First-principles data

GeSe₂O₈ (C2/m, #12)
functional: HSE06+D3
remark: doubtful: it relaxed to a cell whose proportions differ from the given one's by over 8%
cell volume V: 324.6 Å³
number of formula units Z: 2